First-principles data

DFT-r2SCAN predicts that orthorhombic Ag4In2Ga5 [Immm] has a Fermi-level density of states of 0.30 per eV per atom.